Formula; Space group; Theory; Remark; Result
CaSn4Te5; P4/nmm; Boltzmann equation in r2SCAN+rVV10; -; "ratio of maximum to minimum directional lattice thermal conductivity at 300 K from the Boltzmann transport equation with the r2SCAN functional 2.28; κ_lat along the lowest-conductivity axis (T = 300 K, BTE, r²SCAN) 0.91 W/mK; r2SCAN BTE mode-averaged phonon linewidth normalized by frequency at 300 K 4.96 %; r2SCAN BTE lattice thermal conductivity at 300 K, averaged over x, y and z 1.68 W/mK"
Mg2CdTe3; Cc; Boltzmann equation in r2SCAN+rVV10; -; "ratio of maximum to minimum directional lattice thermal conductivity at 300 K from the Boltzmann transport equation with the r2SCAN functional 1.11; κ_lat along the lowest-conductivity axis (T = 300 K, BTE, r²SCAN) 4.32 W/mK; r2SCAN BTE mode-averaged phonon linewidth normalized by frequency at 300 K 1.21 %; average lattice thermal conductivity at 300 K (r2SCAN+rVV10) 4.5 W/mK"
Na4IrO4; I4/m; Boltzmann equation in r2SCAN; without scattering by spins; "ratio of maximum to minimum directional lattice thermal conductivity at 300 K from the Boltzmann transport equation with the r2SCAN functional 1.16; κ_lat along the lowest-conductivity axis (T = 300 K, BTE, r²SCAN) 4.16 W/mK; κl,avg at T = 300 K (r²SCAN) 4.6 W/mK"